Calculated properties

crystal	space group	method	colour CIELAB (L*)	colour CIELAB (a*)	colour CIELAB (b*)	colour CIELAB (C*)
Nb2ZnC	P63/mmc	r2SCAN	75	5	3	6
L12 MgAg3	No. 221	r2SCAN	93	5	23	24